Calculated properties

- monoclinic PbS₃ (P2₁/m), gap: HSE06, wavelength: 589, thickness: 500: r²SCAN with spin-orbit coupling, by independent particles and with the shift to HSE06's gap polarization-dependent absorption edge shift including spin-orbit effects 0.80 eV, absorption coefficient at 589 nm with SOC 28.62 per μm, upper limit of solar power conversion efficiency (PCE) for a 500 nm film with SOC included 17.8 %, high-frequency dielectric constant in the independent-particle approximation with spin-orbit coupling 12.35